VRu2TiN4 (space group P3m1)
functional: PBEsol
volume of the conventional unit cell (8 atoms): 75.33 Å³

Fe3Co (space group Cmmm)
functional: SevenNet-l3i5 (machine-learned potential)
conventional cell volume (Z = 2): 89.40 Å³
volume per atom: 11.17 Å³

Mg8Mn2Zn3C4 (space group #65)
functional: PBE
volume of the conventional unit cell: 483.8 Å³
number of atoms in the cell: 34

trigonal Te (space group P3121)
functional: PBE+D3(BJ)
unit cell volume (3 atoms): 96.31 Å³

TiGeO4 (space group I-4)
functional: r²SCAN+D3(BJ)-ATM
unit-cell volume (Z = 2): 235.6 Å³

Zn4Te3Se (space group #215)
functional: r2SCAN
volume of the conventional unit cell: 216.5 Å³
number of formula units Z: 1

MgAuZn11 (space group C2/m)
functional: r2SCAN
cell volume V (26 atoms): 400.9 Å³
volume per atom: 15.42 Å³

NiSn (space group Pm-3m)
functional: r2SCAN
unit cell volume (Z = 1): 31.71 Å³

SrSnSSe (space group #123)
functional: LDA
unit cell volume (Z = 1): 103.9 Å³

YNi5P3 (space group Cmcm)
functional: r2SCAN
cell volume (36 atoms): 463.0 Å³

ScBr2I (space group #12)
functional: rev-vdW-DF2
unit-cell volume (Z = 4): 526.3 Å³

Sr2STe (space group #160)
functional: PET-OMat-S (machine-learned potential)
volume of the conventional unit cell (hexagonal axes): 394.2 Å³
number of formula units Z: 3

Rb2TeBr4I2 (space group #12)
functional: PBEsol
unit cell volume (Z = 2): 671.7 Å³

SrSiO3 (space group #2)
functional: r2SCAN
volume of the conventional unit cell (30 atoms): 425.1 Å³
volume per atom: 14.17 Å³

CuAl2O4 spinel
functional: B3LYP
conventional cell volume: 538.7 Å³
number of atoms in the cell: 56

Ni3Ag (space group #25)
functional: SevenNet-l3i5 (machine-learned potential)
unit cell volume: 50.82 Å³
number of atoms in the cell: 4

Rb2Mn5Te6 (space group Imm2)
functional: PBE
volume of the unit cell (Z = 2): 885.3 Å³

Ru3NiAl6 (space group #38)
functional: PET-OMat-S (machine-learned potential)
unit cell volume (20 atoms): 272.3 Å³

Zn2SnGePAs3 (space group #1)
functional: r2SCAN
unit cell volume: 185.5 Å³
number of formula units Z: 1

BaLaMnRuO6 (space group #82)
functional: MACE-MPA-0 (machine-learned potential)
unit-cell volume: 268.3 Å³
number of atoms in the cell: 20

α-MnS (space group Fm-3m)
functional: r2SCAN
volume of the conventional unit cell: 138.5 Å³
number of atoms in the cell: 8
volume per atom: 17.31 Å³

FeAlSb (space group #156)
functional: r²SCAN+rVV10
cell volume V (Z = 6): 369.2 Å³

Ac2O2(O2) (space group #12)
functional: r2SCAN
cell volume (Z = 2): 206.8 Å³

RbNd2PTe2 (space group P-3m1)
functional: r²SCAN+rVV10
cell volume V: 201.3 Å³
number of formula units Z: 1
volume per atom: 33.55 Å³

Si2H6BrCl (space group #8)
functional: r²SCAN+D4
unit cell volume (20 atoms): 336.8 Å³

Cd6ZnS3Te4 (space group #160)
functional: r2SCAN
unit cell volume (hexagonal axes, 42 atoms): 1255 Å³

In3AlP2Sb2 (space group Cm)
functional: HSE06
unit-cell volume: 456.5 Å³
number of formula units Z: 2

InAlN2 (space group R-3m)
functional: r2SCAN
cell volume (hexagonal axes): 250.5 Å³
number of formula units Z: 6

Tl2PbBr4 (space group #9)
functional: r²SCAN+rVV10
unit cell volume: 891.0 Å³
number of formula units Z: 4

Sr2AsI (space group #166)
functional: r2SCAN
volume of the unit cell (hexagonal axes, Z = 3): 434.2 Å³

ordered ScAs0.5Sb0.5 (space group #123)
functional: PBEsol
unit-cell volume (4 atoms): 89.00 Å³
volume per atom: 22.25 Å³

Cr3B2O8 (space group R-3m)
functional: PBE
unit-cell volume (hexagonal axes, 39 atoms): 326.0 Å³